* Sr$_{2}$IrAuN (P4/mmm, #123): r2SCAN meta-GGA shear modulus 40.3 GPa, Young's modulus 103 GPa, Poisson ratio 0.28, density 8.70 g/cm³, hydrostatic bulk modulus 69.5 GPa, universal anisotropy index 2.8
* CaPd$_{9}$In$_{2}$ (P4/mmm, #123): r2SCAN meta-GGA shear modulus 37.7 GPa, Young's modulus 104 GPa, Poisson ratio 0.37, density 10.4 g/cm³, hydrostatic bulk modulus 138 GPa, universal anisotropy index 2.3
* C$_{12}$H$_{12}$Br$_{2}$CdN$_{4}$O$_{6}$ (Fdd2, #43): r²SCAN+rVV10 shear modulus 5.3 GPa, Young's modulus 14.1 GPa, Poisson ratio 0.34, density 2.25 g/cm³, hydrostatic bulk modulus 14.1 GPa, universal anisotropy index 0.88
* SrBiAuTe$_{3}$ (P2$_{1}$/m, #11): r²SCAN+rVV10 shear modulus 15.2 GPa, Young's modulus 40.1 GPa, Poisson ratio 0.32, density 7.58 g/cm³, hydrostatic bulk modulus 36.2 GPa, universal anisotropy index 2.4
* DyCu2Si2 (I4/mmm): r2SCAN meta-GGA shear modulus 80 GPa, Young's modulus 199 GPa
* LuBi$_{2}$O$_{4}$Cl (P4/mmm, #123): r²SCAN+U shear modulus 43 GPa, Young's modulus 110 GPa
* K$_{2}$TiF$_{6}$ (P$\bar{3}$m1, #164): r2SCAN meta-GGA shear modulus 17.0 GPa, Young's modulus 43.7 GPa, Poisson ratio 0.29, density 3.08 g/cm³, hydrostatic bulk modulus 33.7 GPa, universal anisotropy index 0.43 [expt.: density 3.012 g/cm³ (relative density)]
* Y$_{2}$RhSi$_{2}$ (C2/m, #12): r2SCAN meta-GGA shear modulus 71.9 GPa, Young's modulus 177 GPa, Poisson ratio 0.23, density 5.70 g/cm³, hydrostatic bulk modulus 109 GPa, universal anisotropy index 0.16
* Ba$_{2}$Fe$_{4}$CP$_{3}$ (Amm2, #38): r2SCAN meta-GGA shear modulus 48.9 GPa, Young's modulus 118 GPa, Poisson ratio 0.21, density 5.61 g/cm³, hydrostatic bulk modulus 67.8 GPa, universal anisotropy index 0.33
* Na$_{5}$Mg$_{3}$Sb$_{2}$O$_{10}$ (P1, #1): r²SCAN+U shear modulus 62 GPa, Young's modulus 150 GPa
* Sc$_{6}$Pt$_{5}$ (Immm, #71): r2SCAN meta-GGA shear modulus 41.4 GPa, Young's modulus 112 GPa, Poisson ratio 0.35, density 9.98 g/cm³, hydrostatic bulk modulus 124 GPa, universal anisotropy index 0.27
* Sc4PTe2S (P2/m): r2SCAN meta-GGA shear modulus 55.0 GPa, Young's modulus 135 GPa, Poisson ratio 0.23, density 4.78 g/cm³, hydrostatic bulk modulus 82.9 GPa, universal anisotropy index 0.42